{"compound": "Rb2AgF6", "space_group": "No. 139", "method": "r²SCAN", "E above hull [meV per atom]": 8, "cohesion energy [eV atom⁻¹]": 3.08, "crystal density [g cm⁻³]": 4.12}
{"compound": "BaMg(CO3)2 (barium magnesium carbonate)", "space_group": "No. 148", "system": "Ni substitutional on Mg, growth conditions most conducive to defect formation", "method": "r²SCAN with HSE06 band edges", "ΔHf (EF = E_VBM + Eg/2) [eV]": 0.46}
{"compound": "BaBiBO4 (barium bismuth oxyborate)", "space_group": "No. 11", "method": "r²SCAN", "B rms displacement from equilibrium along a, ⟨u_a²⟩^(1/2), at 298 K [Å]": 0.102, "rms displacement of B along the b axis at 298 K [Å]": 0.082, "rms displacement of B along c at 298 K [Å]": 0.102, "O rms displacement from equilibrium along a, ⟨u_a²⟩^(1/2), at 298 K [Å]": 0.111, "rms displacement of O along the b axis at 298 K [Å]": 0.102, "rms displacement of O along c at 298 K [Å]": 0.108}
{"compound": "HfAl2Si", "space_group": "Cmcm", "method": "r²SCAN", "PDOS(EF) of hafnium 5d orbitals per eV per atom of Hf": 0.44, "PDOS(EF) of aluminum 3p orbitals per eV per atom of Al": 0.13, "PDOS(EF) of silicon 3p orbitals per eV per atom of Si": 0.18}
{"compound": "C9H10BrNO", "space_group": "No. 9", "method": "r²SCAN+rVV10", "EFG Vzz (O) [×10²¹ V/m²]": 15.9, "(Vxx − Vyy)/Vzz at the O site": 0.92, "unsigned quadrupole coupling constant (QCC) of O [MHz]": 9.82, "highest-frequency O NQR line [MHz]": 2.63, "EFG Vzz (N) [×10²¹ V/m²]": -8.06, "(Vxx − Vyy)/Vzz at the N site": 0.24}
{"compound": "KTl2VO4", "space_group": "Pmn21", "method": "r²SCAN+rVV10", "E above hull [meV per atom]": 33, "cohesion energy [eV atom⁻¹]": 4.64, "crystal density [g cm⁻³]": 5.77, "ΔEf with SOC [eV atom⁻¹]": -1.861}
{"compound": "Bi2ZrO5", "space_group": "No. 62", "method": "r²SCAN shifted to the HSE06 gap + SOC", "theoretical offset of the absorption onset above the band gap [eV]": 0.63, "direct optical absorption onset E_onset at 10 μm⁻¹ [eV]": 3.15, "linear absorption coefficient (direct transitions, 589 nm) [per μm]": 0.013, "ideal solar cell efficiency η (thickness L = 0.5 μm, direct absorption) [%]": 9.0}
{"compound": "Cs3Ca2PaS6", "space_group": "No. 12", "method": "r²SCAN + SOC", "spin splitting ΔEVB [meV]": 0.00, "valence-band spin-splitting coefficient α [eV Å]": 0.00, "CB spin splitting [meV]": 0.00, "spin-splitting parameter α of the conduction band [eV Å]": 0.00}
{"compound": "Zn0.375Mg0.625S0.5Te0.5–Al0.25Ga0.75P0.25Sb0.75 heterointerface on a (110) InP substrate", "method": "HSE06 + SOC", "remark": "this method failed a lab check: barrier for electrons", "electron barrier from Zn0.375Mg0.625S0.5Te0.5 into Al0.25Ga0.75P0.25Sb0.75 [eV]": -0.139}
{"compound": "luzonite Ga0.75Al0.25As", "space_group": "No. 215", "system": "As-on-Ga antisite defect", "method": "HSE", "remark": "further charges may be stable", "ZPL for capture of a valence-band hole (initial charge state 0) [eV]": 0.99, "lattice reorganization energy λ (h⁺ capture, initial q = 0) [eV]": 0.13, "mean phonon energy of the q → q + 1 hole-capture transition with q = 0 [meV]": 29, "lower-bound estimate of the Huang–Rhys parameter S for hole trapping in charge state 0": 4.4, "classical barrier for nonradiative hole capture in charge state 0 [eV]": 1.48, "PL peak position for radiative hole capture by the 0 charge state [eV]": 0.87}
{"compound": "non-crystalline ZnO–In2O3–Ga2O3 (72.6 mol% ZnO, 18.5 mol% In2O3, 8.9 mol% Ga2O3)", "method": "r²SCAN+rVV10", "remark": "a learned potential made the glass", "optical dielectric constant": 4.31, "static dielectric constant κ": 15.4}
{"compound": "Ba2Sr6Ca", "space_group": "No. 12", "method": "r²SCAN", "formation enthalpy [eV atom⁻¹]": 0.03}
{"compound": "CdI3", "space_group": "No. 5", "method": "r²SCAN+rVV10", "shortest Cd–I distance [Å]": 2.80, "nearest-neighbour I–I distance [Å]": 2.94}
{"compound": "La4CNCl2", "space_group": "P2/m", "method": "r²SCAN", "L* value": 52, "a* value": 16, "color parameter b*": 5, "C* (CIELAB color)": 17}
{"compound": "Ga0.75In0.25Se", "space_group": "No. 187", "system": "random alloy", "method": "HSE", "bandgap calculated with spin–orbit coupling (SOC) [eV]": 1.60, "theoretical Eg bowing factor [eV]": 0.28}
{"compound": "BaRh2Sb2", "space_group": "No. 129", "method": "r²SCAN", "density of states at the Fermi level with spin-orbit coupling [per eV per atom]": 0.67}
{"compound": "Ba2SrAl2Ge2", "space_group": "No. 71", "method": "r²SCAN", "σ_abs/V for a small spherical nanoparticle in water at λ = 400–700 nm [μm²/μm³]": 13, "σ_abs/V for a small spherical nanoparticle in water at λ = 700–1350 nm [μm²/μm³]": 4.3}
{"compound": "YScRh", "space_group": "P-62m", "method": "r²SCAN", "mean Bader basin volume V_Bader of Y [Å^3]": 17.2, "mean Bader basin volume V_Bader of Sc [Å^3]": 13.0, "mean Bader basin volume V_Bader of Rh [Å^3]": 35.6}
{"compound": "La2PtAl3", "space_group": "R-3m", "system": "neutral N interstitial, 24-atom cell, from the pure elements", "method": "LDA", "remark": "doubtful: it includes the strain energy of another functional's geometry", "ΔEf [eV]": -1.53}
{"compound": "Bi4InSe7", "space_group": "No. 164", "method": "r²SCAN+rVV10", "remark": "has imaginary modes; without LO-TO splitting", "ω_max(Γ) [cm⁻¹]": 181}
{"compound": "Hf2NbC3", "space_group": "No. 164", "method": "linear response in r²SCAN", "λ": 0.54}
{"compound": "Mg5AuZn2", "space_group": "I4/mcm", "method": "r²SCAN", "interband contribution to ε2 at 3 eV": 5.4, "interband contribution to ε2 at 5 eV": 1.6}
{"compound": "ScMnNi4", "space_group": "No. 216", "method": "r²SCAN", "shear modulus G [GPa]": 76.6, "Young's modulus of elasticity [GPa]": 199, "Poisson's ratio (μ)": 0.30, "crystal density [g cm⁻³]": 7.30, "bulk modulus (K) [GPa]": 164, "AU": 0.13}
{"compound": "NbMo4Co", "space_group": "F-43m", "method": "r²SCAN", "remark": "not the ground state; doubtful", "formation enthalpy [eV atom⁻¹]": 0.41}